Calculated properties

1. Al4P3As in Pm: PET-OMAD-S+D3(BJ) (machine-learned potential) cell volume 327.9 Å³, number of atoms in the cell 16
2. PtNi2In in I-4m2: DFT (PBEsol) volume of the unit cell (Z = 2) 110.0 Å³, volume per atom 13.76 Å³